When hexagonal rhodium (Rh) (No. 194) ((0001) in-plane biaxial strain of +2%) is calculated with PBEsol+DMFT, the coefficient of the T-linear term in the electronic heat capacity is 4.368 mJ/(mol K²). As measured, unstrained Rh (Fm-3m) has a Sommerfeld coefficient of 4.9 mJ/(mol K²) (from 1.2 to 2.0 K data). We ran PBEsol+DMFT on tetragonal strontium iron phosphide SrFe2P2 (No. 139) and found that its coefficient of the T-linear term in the electronic heat capacity is 7.135 mJ/(mol K²). Experiment gives SrFe2P2 (I4/mmm) a Sommerfeld coefficient of 11.6 mJ/(mol K²) (heat capacity). We ran PBEsol+DMFT on Sr2CuPd3P4 (P-4m2) (+1.5% biaxial strain in the (001) plane) and found that its coefficient of the T-linear term in the electronic heat capacity is 10.36 mJ/(mol K²). We ran PBEsol+DMFT on Zr3Ru3GeSi2 (P-62m) and found that its coefficient of the T-linear term in the electronic heat capacity is 11.052 mJ/(mol K²). We ran PBEsol+DMFT on TiIr (P4/mmm) and found that its coefficient of the T-linear term in the electronic heat capacity is 5.514 mJ/(mol K²). We ran PBEsol+DMFT on cubic Co4Ti3Ni intermetallic (No. 229) and found that its coefficient of the T-linear term in the electronic heat capacity is 34.320 mJ/(mol K²). We ran PBEsol+DMFT on trigonal Ni3Co4Pt3 intermetallic (No. 156) and found that its coefficient of the T-linear term in the electronic heat capacity is 181.2 mJ/(mol K²). We ran PBEsol+DMFT on orthorhombic WPtRhCo intermetallic (No. 28) ((2,2) superlattice) and found that its coefficient of the T-linear term in the electronic heat capacity is 11.192 mJ/(mol K²).